First-principles data

| crystal | symmetry | theory | result |
|---|---|---|---|
| ordered Ni₃Si₀.₅Ge₀.₅ | #225 | MACE-MPA-0 (machine-learned potential) | unit cell volume 355.4 Å³; number of atoms in the cell 32 |
| Ba₃As₂Sb | #189 | r2SCAN | unit cell volume (Z = 2) 466.5 Å³; volume per atom 38.88 Å³ |